Calculated properties

Q: What does r2SCAN give for TiFeAs in P4/nmm, tetragonal?
A: The max. atomic moment is 2.63 μ_B, the saturation magnetisation μ_0M_s is 0.00 T, the unsigned degree of spin polarisation at EF is 0.0 % and the min(E_non-FM) − EFM is -34 meV per magnetic atom.

Task: estimate the r2SCAN result for CuAlSi2As4 in I-42m, tetragonal.
Answer: magnetization M 0.00 μ_B/atom

Q: What does r2SCAN give for FeGaS3 in P63mc?
A: The magnetization M is 0.00 μ_B/atom.

Task: estimate the r²SCAN+U result for Fe2UO6 in P42/mnm, tetragonal.
Answer: mass per unit volume 6.98 g/cm³ and ΔE vs. competing phases 16 meV per atom

Q: What does r²SCAN+D4 give for CdCl2-type CdBr2 in R-3m, rhombohedral?
A: The minimum splitting between the top two valence bands near the VBM is 0.00 eV, the minimum eigenvalue of the hole effective-mass tensor is 1.00 m_0, the mh* along the heaviest direction is 1.99 m_0, the energy separation to the next band at the valence band maximum is 0.75 eV and the mean conduction-band effective mass parallel to the layers is 0.30 m_0.

Q: What does r2SCAN give for BaInSn2 in P4/mmm?
A: The mass per unit volume is 6.60 g/cm³, the ΔE vs. competing phases is 192 meV per atom, the E_coh per atom is 3.10 eV/atom and the density of states at the Fermi level is 0.66 per eV per atom.

Q: What does PBEsol give for half-Heusler LiInSi (remark: without LO-TO splitting)?
A: The highest phonon wavenumber at q = 0 (without LO–TO splitting) is 293 cm⁻¹.

Task: estimate the SevenNet-0 (machine-learned potential) result for AuInBi in P4/nmm, tetragonal.
Answer: min. optical phonon freq. at Γ (imag. as negative) 34.74 cm⁻¹